Simulation summary

We ran a hydrogen-like model (on r²SCAN's band mass) on a Na_{i} center in orthorhombic Nb8O14Sr (space group #55) (remark: a hydrogen-like estimate) and found that its defect donor level below the conduction band edge is 0.03 eV and its energy separation between the deepest defect level and the nearest band edge is 0.03 eV.
When a Ca_{Ga} center in hexagonal digallium trisulfide is calculated with r²SCAN, against HSE06's band edges, the defect donor level below the conduction band edge is 1.96 eV.
When a H_{i} center in orthorhombic As6Be3Ge2Si (space group #43) is calculated with r²SCAN+rVV10, against HSE06's band edges, the defect donor level below the conduction band edge is 0.71 eV, the acceptor ionization energy is 0.70 eV, the energy separation between the deepest defect level and the nearest band edge is 0.70 eV and the H⁺ interstitial formation energy at the valence band edge is 1.46 eV.
When a Sn_{Se} center in orthorhombic Cd4Se3Te (space group #25) is calculated with r²SCAN+rVV10, against HSE06's band edges, the defect donor level below the conduction band edge is 0.55 eV, the acceptor ionization energy is 1.03 eV, the energy separation between the deepest defect level and the nearest band edge is 0.55 eV, the peak emission energy Eem of the defect is 0.39 eV and the classical capture barrier height in the configuration coordinate diagram is 0.11 eV.
We ran r²SCAN, against HSE06's band edges on a N_{i} center in monoclinic indium pyrosilicate (space group #12) and found that its defect donor level below the conduction band edge is 2.72 eV, its acceptor ionization energy is 3.96 eV and its energy separation between the deepest defect level and the nearest band edge is 1.99 eV.
When a H_{i} center in monoclinic tetraboron carbide (space group #8) is calculated with r²SCAN, against HSE06's band edges, the defect donor level below the conduction band edge is 1.45 eV, the energy separation between the deepest defect level and the nearest band edge is 1.45 eV, the acceptor ionization energy is 2.35 eV and the H⁺ interstitial formation energy at the valence band edge is 0.52 eV.
When interstitial Co in Cd2Si2As3P (space group C2) is calculated with r²SCAN, against HSE06's band edges, the defect donor level below the conduction band edge is 0.73 eV, the acceptor ionization energy is 1.40 eV and the energy separation between the deepest defect level and the nearest band edge is 0.73 eV.
We ran r²SCAN+rVV10, against HSE06's band edges on a Zn_{i} center in monoclinic As2DyK3S8 (space group #15) (remark: 4f levels left out) and found that its defect donor level below the conduction band edge is 1.46 eV, its acceptor ionization energy is 1.98 eV and its energy separation between the deepest defect level and the nearest band edge is 1.31 eV.